DFT results

Task: estimate the r2SCAN result for tetragonal BaPtSnZn2 (I4mm, No. 107).
Answer: energy above hull 91 meV/atom, cohesive energy 3.35 eV/atom, states at Fermi level 0.42 per eV per atom, unenhanced Sommerfeld coefficient 4.95 mJ/(mol K²), density 8.32 g/cm³ and formation energy with spin-orbit coupling -0.550 eV/atom

Task: estimate the r2SCAN result for tetragonal Al4Au3SbSr2 (P-4m2, No. 115).
Answer: energy above hull 127 meV/atom, cohesive energy 3.69 eV/atom, states at Fermi level 0.40 per eV per atom, unenhanced Sommerfeld coefficient 9.5 mJ/(mol K²), density 7.47 g/cm³ and formation energy with spin-orbit coupling -0.639 eV/atom

Q: What does PBEsol+DMFT give for cubic ordered Mg0.5Zn0.5Rh (Fm-3m, No. 225)?
A: The electronic heat capacity coefficient γ is 2.546 mJ/(mol K²).

Q: What does r2SCAN give for orthorhombic Ba3Ga9Pt2 (Immm, No. 71)?
A: The energy above hull is 92 meV/atom, the cohesive energy is 3.64 eV/atom, the states at Fermi level is 0.38 per eV per atom, the unenhanced Sommerfeld coefficient is 12.6 mJ/(mol K²), the density is 7.42 g/cm³ and the formation energy with spin-orbit coupling is -0.563 eV/atom.

Q: What does r2SCAN give for Ag2CuGaF6 (P21/c)?
A: The energy above hull is 111 meV/atom, the cohesive energy is 3.63 eV/atom, the states at Fermi level is 0.24 per eV per atom, the unenhanced Sommerfeld coefficient is 5.6 mJ/(mol K²) and the density is 6.06 g/cm³.

Q: What does r2SCAN give for cubic Au6Ca4Pd7 (Im-3m, No. 229)?
A: The energy above hull is 40 meV/atom, the cohesive energy is 3.98 eV/atom, the states at Fermi level is 0.26 per eV per atom, the unenhanced Sommerfeld coefficient is 10.4 mJ/(mol K²), the density is 10.72 g/cm³ and the formation energy with spin-orbit coupling is -0.595 eV/atom.

Q: What does PBEsol+DMFT give for trigonal Al4Au3Co (P-3m1, No. 164) (lattice parameters set to CoAu3Sn4 values)?
A: The electronic heat capacity coefficient γ is 13.240 mJ/(mol K²).

Task: estimate the PBEsol+DMFT result for orthorhombic NiPt5 (Cmmm, No. 65).
Answer: electronic heat capacity coefficient γ 30.390 mJ/(mol K²)

Task: estimate the PBEsol result for VSi (P213).
Answer: lowest optical phonon at the zone centre (negative if imaginary) 166.9 cm⁻¹, mean linear thermal expansion coefficient at 300 K 7.132 10⁻⁶/K, mean Grüneisen parameter at 300 K 1.478, heat capacity at constant pressure at 300 K 43.72 J/(mol K) and entropy at 298.15 K 43.36 J/(mol K)

Task: estimate the r2SCAN result for trigonal Ir2Ti3V (P-3m1, No. 164).
Answer: energy above hull 0.0 meV/atom, cohesive energy 6.30 eV/atom, states at Fermi level 0.61 per eV per atom, unenhanced Sommerfeld coefficient 8.64 mJ/(mol K²), density 10.87 g/cm³ and formation energy with spin-orbit coupling -0.800 eV/atom

Task: estimate the r2SCAN result for tetragonal As2Ba2Mn3O2 (I4/mmm, No. 139).
Answer: vibrational entropy (50 K) 29.7 J/(mol K), vibrational entropy (100 K) 98.1 J/(mol K), vibrational entropy (200 K) 214.2 J/(mol K), vibrational entropy (298 K) 294.3 J/(mol K), vibrational entropy (600 K) 445.5 J/(mol K) and vibrational entropy (1000 K) 558.9 J/(mol K)

Q: What does r2SCAN give for tetragonal Co4GaMn3 (I4/mmm, No. 139)?
A: The vibrational entropy (50 K) is 6.4 J/(mol K), the vibrational entropy (100 K) is 43.2 J/(mol K), the vibrational entropy (200 K) is 132.8 J/(mol K), the vibrational entropy (298 K) is 201.6 J/(mol K), the vibrational entropy (600 K) is 333.6 J/(mol K) and the vibrational entropy (1000 K) is 433.6 J/(mol K).

Task: estimate the PBEsol+DMFT result for Rb3NiH6 (Fm-3m).
Answer: electronic heat capacity coefficient γ 8.93 mJ/(mol K²)

Q: What does r2SCAN give for cubic AuSn (Fm-3m, No. 225)?
A: The energy above hull is 43 meV/atom, the cohesive energy is 3.43 eV/atom, the states at Fermi level is 0.43 per eV per atom, the unenhanced Sommerfeld coefficient is 2.00 mJ/(mol K²), the density is 11.37 g/cm³ and the formation energy with spin-orbit coupling is -0.083 eV/atom.
Experiment gives AuSn (hexagonal, P63/mmc) a formation enthalpy of -30.5 kJ/mol (298 K). Experiment gives AuSn (δ, NiAs type, P63/mmc) a density of 11.74 g/cm³.

Q: What does PBEsol+DMFT give for tetragonal Co8MoNbRu4W2 (I4mm, No. 107) (at 7.5 GPa)?
A: The electronic heat capacity coefficient γ is 35.18 mJ/(mol K²).

Q: What does r2SCAN give for NiIn?
A: The volume change on forming from the elements is -7.49 %, the heat of formation is -43.0 kJ/mol and the energy above competing phases is -7.0 kJ/mol.

Task: estimate the r2SCAN result for hexagonal Al3Ge2PdSc3 (P-62m, No. 189).
Answer: energy above hull 0.0 meV/atom, cohesive energy 4.70 eV/atom, states at Fermi level 0.42 per eV per atom, unenhanced Sommerfeld coefficient 9.00 mJ/(mol K²) and density 4.94 g/cm³

Q: What does PBEsol+DMFT give for NbAuLi (Cmme)?
A: The electronic heat capacity coefficient γ is 3.999 mJ/(mol K²).

Task: estimate the PBEsol+DMFT result for YNi2GeP (I4mm) (on the lattice of YRu2GeP).
Answer: electronic heat capacity coefficient γ 5.920 mJ/(mol K²)

Q: What does r2SCAN give for amorphous MgFeZr (atomic ratio Mg:Fe:Zr = 45:36:19) (remark: a learned potential made the glass; the alloy has partly unmixed)?
A: The vibrational entropy at 300 K is 3.93 k_B per atom and the zero-point energy is 32.8 meV/atom.

Task: estimate the r2SCAN result for Zr3TiTe4 (Pmn21).
Answer: energy above hull 49 meV/atom, cohesive energy 4.80 eV/atom, states at Fermi level 0.30 per eV per atom, unenhanced Sommerfeld coefficient 5.68 mJ/(mol K²), density 7.12 g/cm³ and formation energy with spin-orbit coupling -0.932 eV/atom

Q: What does PET-OMAD-S (machine-learned potential) give for tetragonal Fe2Si2Y (I4/mmm, No. 139)?
A: The lowest optical phonon at the zone centre (negative if imaginary) is 158.5 cm⁻¹, the mean linear thermal expansion coefficient at 300 K is 8.328 10⁻⁶/K, the mean Grüneisen parameter at 300 K is 1.437, the heat capacity at constant pressure at 300 K is 108.75 J/(mol K) and the entropy at 298.15 K is 118.85 J/(mol K).

Task: estimate the r2SCAN+rVV10 result for La5PtSb2 (Pbam).
Answer: energy above hull 6 meV/atom, cohesive energy 5.24 eV/atom, states at Fermi level 0.70 per eV per atom, unenhanced Sommerfeld coefficient 13.28 mJ/(mol K²), density 7.45 g/cm³ and formation energy with spin-orbit coupling -1.132 eV/atom

Q: What does r2SCAN give for Fe6NiPt12 (R-3)?
A: The energy above hull is 55 meV/atom, the cohesive energy is 5.56 eV/atom, the states at Fermi level is 0.78 per eV per atom, the unenhanced Sommerfeld coefficient is 34.8 mJ/(mol K²), the density is 16.69 g/cm³ and the formation energy with spin-orbit coupling is -0.240 eV/atom.

Task: estimate the r2SCAN result for SrPt2ZnGa (I-4m2).
Answer: energy above hull 28 meV/atom, cohesive energy 4.32 eV/atom, states at Fermi level 0.40 per eV per atom, unenhanced Sommerfeld coefficient 4.75 mJ/(mol K²), density 10.23 g/cm³ and formation energy with spin-orbit coupling -0.800 eV/atom

Task: estimate the r2SCAN result for orthorhombic CoRu3 (Pmmn, No. 59).
Answer: energy above hull 123 meV/atom, cohesive energy 5.78 eV/atom, states at Fermi level 0.91 per eV per atom, unenhanced Sommerfeld coefficient 8.56 mJ/(mol K²) and density 11.73 g/cm³

Task: estimate the r2SCAN+rVV10 result for amorphous B–Al–O (24 at.% B, 16 at.% Al and 60 at.% O) (remark: a learned potential made the glass).
Answer: vibrational entropy at 300 K 1.56 k_B per atom and zero-point energy 115 meV/atom

Q: What does r2SCAN give for hexagonal potassium fluorosilicate (K2SiF6) (P63mc, No. 186)?
A: The isochoric heat capacity (50 K) is 49.5 J/(mol K), the isochoric heat capacity (100 K) is 93.6 J/(mol K), the isochoric heat capacity (200 K) is 147.6 J/(mol K), the isochoric heat capacity (298 K) is 178.2 J/(mol K), the isochoric heat capacity (600 K) is 209.7 J/(mol K) and the isochoric heat capacity (1000 K) is 218.7 J/(mol K).

Q: What does r2SCAN give for triclinic Ag2BaF8Zn (P-1, No. 2)?
A: The isochoric heat capacity (50 K) is 74 J/(mol K), the isochoric heat capacity (100 K) is 156 J/(mol K), the isochoric heat capacity (200 K) is 238 J/(mol K), the isochoric heat capacity (298 K) is 268 J/(mol K), the isochoric heat capacity (600 K) is 290 J/(mol K) and the isochoric heat capacity (1000 K) is 296 J/(mol K).

Task: estimate the r2SCAN result for monoclinic ordered BaIn1.5Ga0.5 (Cm, No. 8).
Answer: energy above hull 22 meV/atom, cohesive energy 2.96 eV/atom, states at Fermi level 0.18 per eV per atom, unenhanced Sommerfeld coefficient 1.29 mJ/(mol K²) and density 6.16 g/cm³

Task: estimate the r2SCAN result for monoclinic GaLi5S4 (P21/m, No. 11).
Answer: isochoric heat capacity (50 K) 36 J/(mol K), isochoric heat capacity (100 K) 105 J/(mol K), isochoric heat capacity (200 K) 187 J/(mol K), isochoric heat capacity (298 K) 217 J/(mol K), isochoric heat capacity (600 K) 241 J/(mol K) and isochoric heat capacity (1000 K) 246 J/(mol K)

Q: What does r2SCAN+rVV10 give for C10H16O4S2 (P-1)?
A: The isochoric heat capacity (50 K) is 70 J/(mol K), the isochoric heat capacity (100 K) is 131 J/(mol K), the isochoric heat capacity (200 K) is 208 J/(mol K), the isochoric heat capacity (298 K) is 285 J/(mol K), the isochoric heat capacity (600 K) is 477 J/(mol K) and the isochoric heat capacity (1000 K) is 608 J/(mol K).